formula; symmetry; theory; result
Ni3CuGe3Si; Pm, monoclinic; r2SCAN+rVV10; "volume of the unit cell 105.9 Å³; number of formula units Z 1"
SrZn2Sn2; P21/m, monoclinic; DFT-r2SCAN; "volume of the unit cell 243.0 Å³; number of atoms in the cell 10"